Computed values

Compound; Symmetry; Method; Energy of mixing ΔE_mix (reference states: MgTe and CdTe, both in space group R3m) [meV atom⁻¹]
CdMg5Te6; Pm; PBEsol+D3(BJ); 1.126